Simulation summary

formula & space group & method & result \\
\hline
orthorhombic titanium silicide (TiSi) & Cmmm, no. 65 & DFT-PBEsol & cell volume V (Z = 2) 56.45 Å³ \\
monoclinic ordered ZrSe$_{0.25}$S$_{0.75}$ & C2, no. 5 & DFT-PBEsol & cell volume V (16 atoms) 284.2 Å³ \\